Computed values

When mobile electrons in Na₇Al₃O₈ in #2 is calculated with r2SCAN+SOC, the Seebeck coefficient at 300 K (doping 1e+18 per cm³) is -387 μV/K, the Seebeck coefficient at 300 K (doping 1e+19 per cm³) is -198 μV/K and the Seebeck coefficient at 300 K (doping 1e+20 per cm³) is -61 μV/K.